DFT results

We ran r2SCAN+D3(BJ) on rhombohedral Sr2N (space group No. 166) and found that its unit-cell volume (hexagonal axes) is 262.4 Å³ and its number of atoms in the cell is 9.

We ran r2SCAN+U on triclinic Ni27Os2O30 (space group No. 2) and found that its unit-cell volume (59 atoms) is 555.2 Å³.

We ran MACE-MPA-0 (machine-learned potential) on tetragonal NbNiGe (space group No. 129) and found that its unit-cell volume (6 atoms) is 87.90 Å³.

We ran DFT-r2SCAN on SrCaSn (space group P63/mmc) and found that its unit-cell volume (Z = 2) is 200.0 Å³.